{"compound": "Ag2 In3 Mg3", "space_group": "R32", "method": "r2SCAN", "bare plasma frequency ω_pl [eV]": 5.10, "v_F,rms [×10⁵ m/s]": 7.09, "ρ_0 × λ [×10⁻¹⁶ Ω m²]": 15.0, "minimum unscreened plasma frequency [eV]": 4.73, "maximum plasma energy ħω_p [eV]": 5.77, "ρλ product along the best axis [×10⁻¹⁶ Ω m²]": 11.7}